Calculated properties

[hybrid DFT (HSE06)] tetragonal MnS (space group #129): volume of the unit cell = 90.00 Å³, number of atoms in the cell = 4
[PET-OMAD-S (machine-learned potential)] In5Ga3N8 (space group P-4): cell volume = 221.5 Å³, number of formula units Z = 1, volume per atom = 13.84 Å³
[DFT (PBEsol)] tetragonal Hf4Ta3WSi4 (space group #121): unit cell volume (24 atoms) = 411.6 Å³
[DFT (PBEsol)] monoclinic LaS2 (space group #12): unit cell volume = 298.2 Å³, number of formula units Z = 4
[DFT (PBEsol)] rhombohedral CrFe5Pd (space group #160): unit cell volume (hexagonal axes, Z = 3) = 237.0 Å³
[DFT (LDA)] triclinic CsAlSiO4 (space group #1): unit cell volume = 429.3 Å³, number of formula units Z = 4, volume per atom = 15.33 Å³
[DFT (r2SCAN)] cubic MgCo2O4 (space group #227): volume of the conventional unit cell = 527.5 Å³, number of formula units Z = 8
[r2SCAN+rVV10] orthorhombic Cs2BaCdBi2 (space group #26): unit-cell volume = 489.6 Å³, number of formula units Z = 2, volume per atom = 40.80 Å³